Computed values

formula	functional	remark	migration energy for vacancy-mediated O diffusion along the most favorable pathway [eV]
quadruple perovskite Cr₄Mn₃LaO₁₂	r²SCAN+U (on a learned potential's structures, which DFT didn't relax again where its forces were small, with any size correction from that potential's own relaxations)	here with no correction for the supercell's size	1.17